Calculated properties

PBEsol+DMFT predicts that monoclinic TaNbVN3 (space group Cm, monoclinic) has an electronic heat capacity coefficient γ of 0.978 mJ/(mol K²).